- Mg16Nb31O96Sb (No. 1): DFT (r2SCAN) unit cell volume 1634 Å³, number of atoms in the cell 144
- PdSi (No. 216): DFT (PBE) volume of the conventional unit cell (8 atoms) 162.9 Å³, volume per atom 20.37 Å³
- Cl3CuH4N (No. 16): r²SCAN+rVV10 unit cell volume 130.4 Å³, number of atoms in the cell 9
- chromium manganese gallium carbide Cr2Mn4Ga3C3 (No. 15): DFT (r2SCAN) unit cell volume (48 atoms) 563.0 Å³, volume per atom 11.73 Å³
- Cd2HgS2Te (No. 156): DFT (PBEsol) volume of the unit cell 167.8 Å³, number of formula units Z 1, volume per atom 27.97 Å³
- vanadium silver gold sulfide V4AgAuS8 (No. 8): DFT (PBEsol) volume of the unit cell 518.0 Å³, number of atoms in the cell 28
- gallium chloride (No. 12): DFT (LDA) cell volume V (Z = 4) 344.8 Å³
- thallium niobium sulfide Tl3NbS4 (No. 217): r²SCANh unit cell volume (Z = 2) 462.1 Å³
- As2Ga7P2Sb3 (No. 160): DFT (PBEsol) unit cell volume (hexagonal axes) 1024 Å³, number of formula units Z 3, volume per atom 24.37 Å³
- Ba3OS4Si (No. 160): DFT (PBEsol) volume of the unit cell (hexagonal axes, Z = 3) 738.5 Å³
- cadmium zinc sulfide CdZn2S3 (No. 119): PBE+D3(BJ) conventional cell volume 256.5 Å³, number of formula units Z 2, volume per atom 21.38 Å³
- Pt3Se4 (C2/m): hybrid DFT (HSE06) unit cell volume (Z = 2) 280.7 Å³, volume per atom 20.05 Å³
- HNO3 (No. 8): r²SCAN+rVV10 volume of the unit cell 103.5 Å³, number of formula units Z 2
- Ti-W-Rh compound TiWRh2 (No. 123): WC volume of the conventional unit cell 58.25 Å³, number of atoms in the cell 4
- Nb-Rh-Ni compound NbRhNi (No. 194): PET-OMat-S (machine-learned potential) unit cell volume 85.55 Å³, number of formula units Z 2, volume per atom 14.26 Å³
- BiClO2Sr (No. 11): MACE-MPA-0 (machine-learned potential) unit cell volume 224.9 Å³, number of formula units Z 2, volume per atom 22.49 Å³
- strontium dioxide (No. 33): AM05 unit cell volume (Z = 4) 177.8 Å³
- Al4As2NP (No. 82): DFT (r2SCAN) unit-cell volume 293.3 Å³, number of atoms in the cell 16
- Mg-Bi compound Mg2Bi (No. 191): RPBE+SOC unit cell volume 83.04 Å³, number of atoms in the cell 3, volume per atom 27.68 Å³
- ScAsSb (P4/nmm): TM volume of the conventional unit cell 130.9 Å³, number of formula units Z 2
- cesium sodium copper oxide CsNa2CuO2 (No. 139): GAM unit cell volume (12 atoms) 232.9 Å³
- Ag2FH2Rb (No. 139): DFT (PBEsol) volume of the unit cell (12 atoms) 195.6 Å³, volume per atom 16.30 Å³
- BP2Sc (No. 8): DFT (PBE) unit cell volume (24 atoms) 381.8 Å³
- Zr-Ti-Pb compound ZrTi6Pb4 (No. 166): DFT (r2SCAN) volume of the conventional unit cell (hexagonal axes, 33 atoms) 671.2 Å³